Q: What does r²SCAN with HSE06 band edges give for the point defect I_Se in PtGeSe (space group Pca2₁, #29) (in the growth that favours it most) (remark: further charges may be stable)?
A: The formation energy with Fermi level in mid gap is 1.47 eV.

Task: estimate the optB88-vdW result for the (010) face of Li₅NBr₂ (space group Immm, #71) (6.0 Å film).
Answer: surface electron affinity 2.50 eV

Q: What does PET-OMat-S (machine-learned potential) give for the point defect Sn_In (site 2 of 2) in ordered Y₃In₀.₇₅Al₀.₂₅ (space group P4/mmm, #123) (1 in 6)?
A: The substitution energy is -0.58 eV.

Q: What does r2SCAN meta-GGA give for Mg5Al7O16 (space group P2/m)?
A: The theoretical whole band gap of the insulating spin is 6.17 eV.

Q: What does r2SCAN meta-GGA give for spinel ZnFe₂O₄ (space group Fd3̄m, #227)?
A: The lattice constant a is 8.428 Å.
In experiments on it, a = 8.43 Å (franklinite, spinel).

Task: estimate the r2SCAN meta-GGA result for ScAuGa₂ (space group Cmcm, #63).
Answer: reflectance (450 nm) 56 %, reflectance (550 nm) 55 %, reflectance (633 nm) 56 % and reflectance (650 nm) 55 %

Task: estimate the r2SCAN meta-GGA result for amorphous Al₀.₇₂Zr₀.₂₈OxNy (N/(N+O) = 0.11) (remark: a learned potential made the glass).
Answer: static dielectric constant 13.374

Task: estimate the r2SCAN meta-GGA result for ZnSe₂ (space group P4̄2₁m, #113).
Answer: net magnetic moment 0.00 μB per atom

Q: What does r2SCAN meta-GGA give for Fe₅CoPt₄ (space group Pmmm, #47)?
A: The field gradient Vzz (Co) is 4.67 ×10²¹ V/m², the field gradient's asymmetry (Co) is 0.73, the quadrupole coupling size (Co) is 47.4 MHz and the highest NQR line (Co) is 9.57 MHz.

Task: estimate the r2SCAN meta-GGA result for RbHSO₃ (space group P1̄, #2).
Answer: formation energy -1.54 eV per atom

Task: estimate the r²SCAN+rVV10 result for antimony-121 Mössbauer spectra of CaHfSb (space group P4/nmm, #129).
Answer: isomer shift against InSb (Sb) 2.02 mm/s, quadrupole coupling (Sb) -0.95 mm/s, field gradient Vzz (Sb) 2.16 ×10²¹ V/m² and field gradient's asymmetry (Sb) 0.00

Task: estimate the PET-OMAD-S (machine-learned potential) result for HfRu₂Si (space group Fm3̄m, #225).
Answer: bulk modulus 236 GPa